First-principles data

1L-MoSe<sub>2</sub> in contact with Pt(111) by r2SCAN+rVV10 → unrelaxed work of separation W<sub>sep</sub> 1.05 J/m^2, height of the monolayer above the substrate surface 2.55 Å, contact work function 5.86 eV, vacuum-level shift ΔE<sub>vac</sub> upon sheet adsorption -1.04 eV
1L-Bi<sub>2</sub>Te<sub>3</sub> in contact with TiSe<sub>2</sub> by r2SCAN+rVV10 → unrelaxed work of separation W<sub>sep</sub> 0.259 J/m^2, height of the monolayer above the substrate surface 3.42 Å, contact work function 5.51 eV, vacuum-level shift ΔE<sub>vac</sub> upon sheet adsorption -0.243 eV
1L-MoSe<sub>2</sub> in contact with Nb(110) by r2SCAN+rVV10 → unrelaxed work of separation W<sub>sep</sub> 1.72 J/m^2, height of the monolayer above the substrate surface 2.38 Å, contact work function 4.61 eV, vacuum-level shift ΔE<sub>vac</sub> upon sheet adsorption -0.114 eV
1L-ZrNCl in contact with IrO<sub>2</sub>(110) by r2SCAN+rVV10 → unrelaxed work of separation W<sub>sep</sub> 0.348 J/m^2, height of the monolayer above the substrate surface 2.313 Å, contact work function 5.990 eV, vacuum-level shift ΔE<sub>vac</sub> upon sheet adsorption -0.225 eV